Calculations on rhombohedral H8K5Rb3 (R-3m, no. 166) (at 300 K) with r2SCAN yield a median free path (heat carriers) of 23 nm, a median speed (heat carriers) of 1.8 km/s and a median lifetime (heat carriers) of 11 ps.

With r2SCAN+rVV10, we obtain for tetragonal AuBi4Rh (P4/mmm, no. 123) (remark: metallic, and in good metals electrons carry most of the heat) a bulk over shear modulus of 3.70, a longitudinal sound speed of 3.14 km/s, a transverse sound speed of 1.40 km/s, a mean sound speed of 1.58 km/s, a Debye temperature of 158 K and a minimum lattice thermal conductivity of 0.37 W/(m K).

With r2SCAN, we obtain for a neutral V_Sc center in orthorhombic O3ScY (Ibca, no. 73) (site 8c at 0.46 0 0.25, Sc-rich) a unrelaxed formation energy of 15.55 eV and a change of net moment of 1 μB.

Calculations on A15 IrTi3 (Pm-3n, no. 223) with r2SCAN yield a colour CIELAB (L*) of 84, a colour CIELAB (a*) of -1, a colour CIELAB (b*) of 9 and a colour CIELAB (C*) of 9.